DFT results

Within r2SCAN, SrGe$_{3}$S$_{4}$ in No. 6 is found to have a calculated band gap E$_{g}$ of 0.93 eV.
Ti$_{3}$ZrO$_{8}$ in No. 3 was studied in r2SCANh, where its calculated band gap E$_{g}$ equals 4.09 eV.
LaSr$_{4}$AsSe$_{4}$ in No. 139 was studied in HSE06, where its calculated band gap E$_{g}$ equals 0.76 eV.
In$_{7}$P$_{4}$As$_{3}$ in No. 160 was studied in sX-LDA, where its calculated band gap E$_{g}$ equals 0.43 eV.
NpTl$_{3}$Cl$_{6}$ in No. 14 was studied in r2SCAN+rVV10, where its calculated band gap E$_{g}$ equals 1.81 eV.
Within HSE06, NpPtNaO$_{6}$ in No. 163 is found to have a calculated band gap E$_{g}$ of 2.13 eV.
Within HSE06, BaSrHf2O6 in R3m is found to have a calculated band gap E$_{g}$ of 5.23 eV.
Within HSE06, Ta$_{3}$MnMg$_{4}$N$_{8}$ in No. 166 is found to have a calculated band gap E$_{g}$ of 0.00 eV.
Within HSE06+D3, BiAl₂Sb in I4̄2d is found to have a calculated band gap E$_{g}$ of 1.51 eV.
CuPt-ordered AlGaAs$_{2}$ was studied in HSE06+D3, where its calculated band gap E$_{g}$ equals 1.93 eV.
CuAgO$_{2}$ in No. 14 (+1.8% shear strain between [100] and [010]) was studied in vdW-DF-cx, where its calculated band gap E$_{g}$ equals 0.00 eV.
RbZnP in P4/nmm (on the lattice of KZnP) was studied in mBJ, where its calculated band gap E$_{g}$ equals 1.15 eV.
FeTlB$_{2}$O$_{6}$ in No. 148 was studied in HSE06 (remark: not the ground state), where its calculated band gap E$_{g}$ equals 3.02 eV.
Rh$_{3}$Li$_{2}$NaS$_{6}$ in No. 148 (+0.8% uniaxial strain along [0001]) was studied in HSE06, where its calculated band gap E$_{g}$ equals 2.12 eV.
Within HSE06+D3(BJ), GaAsSiTe in No. 156 is found to have a calculated band gap E$_{g}$ of 0.36 eV.
Within M06, Ca2SiSe4 in P21/m (on the lattice of Ca2SiS4) is found to have a calculated band gap E$_{g}$ of 3.20 eV.
SnAl$_{2}$OCl$_{6}$ in No. 14 was studied in HSE06, where its calculated band gap E$_{g}$ equals 4.93 eV.
NbCoLaCaO$_{6}$ in No. 7 was studied in r2SCAN+U, where its calculated band gap E$_{g}$ equals 3.04 eV.
SrCaYRuO6 in Pc was studied in HSE06, where its calculated band gap E$_{g}$ equals 2.81 eV.
PtPbTeO$_{6}$ in No. 163 was studied in HSE06, where its calculated band gap E$_{g}$ equals 3.18 eV.
Within r2SCAN+rVV10, C$_{7}$H$_{6}$N$_{4}$Zn in No. 15 is found to have a calculated band gap E$_{g}$ of 4.34 eV.
Within r2SCAN, La$_{5}$Ge$_{3}$C in No. 193 is found to have a calculated band gap E$_{g}$ of 0.00 eV.
Within r2SCAN, Pt$_{2}$PdY$_{4}$ in No. 166 is found to have a calculated band gap E$_{g}$ of 0.00 eV.
Within r2SCAN, EuBa$_{3}$F$_{10}$ in No. 2 is found to have a calculated band gap E$_{g}$ of 0.00 eV.
Within HSE06, SnZnSi$_{2}$O$_{6}$ in No. 15 is found to have a calculated band gap E$_{g}$ of 4.26 eV.
Within HSE06, GeTi2C2Sn in I-4m2 (remark: doubtful) is found to have a calculated band gap E$_{g}$ of 0.22 eV.
Ga$_{16}$La$_{8}$O$_{35}$Se in No. 5 was studied in r2SCANh, where its calculated band gap E$_{g}$ equals 3.91 eV.
RbSc5Te8 in C2/m was studied in HSE06, where its calculated band gap E$_{g}$ equals 0.98 eV.
PbInTi$_{4}$N$_{2}$ in No. 187 (on the lattice of Ti4InGeN2) was studied in optB88-vdW, where its calculated band gap E$_{g}$ equals 0.00 eV.
CsRb2TlCl4 in I4/mmm was studied in HSE06, where its calculated band gap E$_{g}$ equals 4.83 eV.
Within HSE06, CsFeGaF6 in Imma is found to have a calculated band gap E$_{g}$ of 3.47 eV.
Within mBJ, LaPbSbO6 in P312 (at 5 GPa) is found to have a calculated band gap E$_{g}$ of 3.60 eV.